Calculated properties

At the HSE level, tetragonal Cs2NaAsBr2Cl4 [#139] shows a cell volume V (Z = 2) of 633.6 Å³ and a volume per atom of 31.68 Å³.
At the PET-OMAD-S (machine-learned potential) level, Mg$_{3}$MoP$_{4}$ [Pmn2$_{1}$] shows a cell volume V (Z = 2) of 375.4 Å³ and a volume per atom of 23.46 Å³.
According to r²SCAN, Al$_{5}$NiRh$_{4}$ [P4/m] has a cell volume V (Z = 1) of 129.5 Å³ and a volume per atom of 12.95 Å³.
According to GGA-PBE, CO2 [C2/c] has a cell volume V of 191.6 Å³, a number of formula units Z of 8 and a volume per atom of 7.984 Å³.
According to r²SCAN, GeO$_{8}$PbSiZr [I$\bar{4}$] has a cell volume V of 254.4 Å³ and a number of formula units Z of 2.
According to r²SCAN+U, Li5Co3O8 [P1] has a cell volume V (16 atoms) of 126.9 Å³.
According to HSE06+D3, NiHfS2Br2 [R-3m] has a cell volume V (hexagonal axes, 18 atoms) of 401.6 Å³ and a volume per atom of 22.31 Å³.
According to r²SCAN, COTi$_{3}$ [C2/c] has a cell volume V (Z = 8) of 466.8 Å³.
According to r²SCANh, copper stannate (CuSnO$_{3}$) [Ibca] has a cell volume V of 917.6 Å³ and a number of atoms in the cell of 80.
At the r²SCAN level, NaOS$_{2}$V$_{2}$ [P4/mmm] shows a cell volume V (6 atoms) of 102.8 Å³.
At the PET-OMat-S (machine-learned potential) level, Co$_{2}$CuNb [Fm$\bar{3}$m] shows a cell volume V (16 atoms) of 201.3 Å³ and a volume per atom of 12.58 Å³.
At the MACE-MPA-0 (machine-learned potential) level, Fe2Co4SbSi [R-3m] shows a cell volume V (hexagonal axes, 24 atoms) of 291.1 Å³.